DFT results

1. Nb1 P1 in F-43m: PET-OMat-S (machine-learned potential) volume of the conventional unit cell 174.8 Å³, number of atoms in the cell 8
2. Sc2TeSe2 in Fddd: DFT-HSE06 volume of the conventional unit cell 2105 Å³, number of atoms in the cell 80
3. Mg8Pd2Sn3 in Cmmm: DFT-PBEsol volume of the conventional unit cell (Z = 2) 570.5 Å³
4. LiC in Immm: DFT-r2SCAN volume of the conventional unit cell 93.28 Å³, number of formula units Z 4
5. Ag1 O3 Ta1 in R-3c: DFT-r2SCAN volume of the conventional unit cell (hexagonal axes) 363.6 Å³, number of atoms in the cell 30
6. La3 N1 O1 S2 in C2/m: DFT-PBEsol volume of the conventional unit cell 623.8 Å³, number of atoms in the cell 28
7. Pt1 S6 Sn1 Zr1 in P3m1: rVV10 volume of the conventional unit cell (Z = 1) 197.1 Å³
8. Cl6 K1 Li1 Pb2 in R3: DFT (LDA) volume of the conventional unit cell (hexagonal axes) 805.1 Å³, number of formula units Z 3, volume per atom 26.84 Å³